DFT results

r²SCAN+rVV10 run on tetragonal Al₃Ru₄Zr in No. 123 finished: cell volume V = 113.7 Å³, number of atoms in the cell = 8, volume per atom = 14.21 Å³
DFT-LDA run on cubic RuTaAs in No. 216 finished: cell volume (Z = 4) = 202.6 Å³
mBEEF run on tetragonal InAgSiS₄ in No. 82 finished: cell volume V (Z = 2) = 331.1 Å³
hybrid DFT (HSE06) run on tetragonal NiK₂Sr₂O₂Te₂ in No. 139 (remark: not the ground state) finished: unit cell volume (18 atoms) = 425.9 Å³
PET-OMat-S (machine-learned potential) run on orthorhombic Ag₁₀SiGe in No. 44 finished: conventional cell volume = 420.1 Å³, number of formula units Z = 2
r²SCAN+rVV10 run on LiBeF3 in Ama2 finished: conventional cell volume (Z = 4) = 262.4 Å³
SCAN run on trigonal silicon disulfide in No. 154 finished: unit cell volume = 193.3 Å³, number of formula units Z = 3, volume per atom = 21.48 Å³
DFT (PBE) run on MgCr4S8 in R3m finished: unit cell volume (hexagonal axes) = 714.0 Å³, number of atoms in the cell = 39
PBEsol+U run on tetragonal Ag₂EuSi₂ in No. 139 finished: unit cell volume (Z = 2) = 190.6 Å³
DFT (PBEsol) run on monoclinic Ni₃CoRh₈Mo₄ in No. 8 finished: unit-cell volume = 418.7 Å³, number of formula units Z = 2
optB88-vdW run on 1T-platinum diselenide finished: conventional cell volume (Z = 1) = 64.02 Å³, volume per atom = 21.34 Å³
DFT (PBEsol) run on Sn6Ge2Te3Se5 in I4/mmm finished: volume of the conventional unit cell = 854.5 Å³, number of formula units Z = 2
DFT (PBEsol) run on tetragonal AuPt₃Zr₂Hf₂ in No. 107 finished: volume of the unit cell = 295.3 Å³, number of formula units Z = 2
DFT (r2SCAN) run on cubic Pd₁₆S₇ in No. 217 finished: unit cell volume = 725.9 Å³, number of formula units Z = 2
DFT (r2SCAN) run on ZrAuAl in P-6m2 finished: unit cell volume = 55.38 Å³, number of formula units Z = 1
r²SCAN+U run on monoclinic NiTiO₅P in No. 15 finished: cell volume V = 359.7 Å³, number of formula units Z = 4, volume per atom = 11.24 Å³
r²SCAN+rVV10 run on tetragonal Mn₄Li₂Se₅ in No. 82 finished: conventional cell volume = 502.3 Å³, number of formula units Z = 2
DFT (r2SCAN) run on trigonal AuTi₂C in No. 164 finished: cell volume V = 113.0 Å³, number of formula units Z = 2
r²SCANh run on orthorhombic BiLa₃O₇ in No. 63 finished: cell volume V = 698.7 Å³, number of formula units Z = 4
PET-OMAD-S (machine-learned potential) run on monoclinic Sc₆As₂SeS₃ in No. 5 finished: conventional cell volume = 442.1 Å³, number of formula units Z = 2
PET-MAD-S 1.6 (machine-learned potential) run on tetragonal BAlAs₂ in No. 115 finished: cell volume V (Z = 1) = 72.71 Å³, volume per atom = 18.18 Å³
SevenNet-0 (machine-learned potential) run on trigonal TaMoTiO₆ in No. 163 finished: volume of the unit cell = 211.2 Å³, number of atoms in the cell = 18, volume per atom = 11.73 Å³
DFT (r2SCAN) run on tetragonal AlNaSiS₄ in No. 82 finished: unit-cell volume (Z = 2) = 317.4 Å³
DFT (r2SCAN) run on orthorhombic CrAlCa₂O₅ in No. 46 finished: conventional cell volume = 422.6 Å³, number of formula units Z = 4